silver mercury aluminum sulfide (AgHg2AlS4) (No. 121)
functional: an optimally tuned hybrid (PBE-based)
tuned fraction of short-range exact exchange: 28.2 %
mean-square spread of the Wannier orbital chosen for optimal tuning: 2.05 Å²

potassium thallium lanthanum sulfide (KTl2LaS3) (No. 11)
functional: an optimally tuned hybrid (PBE-based)
tuned fraction of short-range exact exchange: 23.4 %
mean-square spread of the Wannier orbital chosen for optimal tuning: 6.40 Å²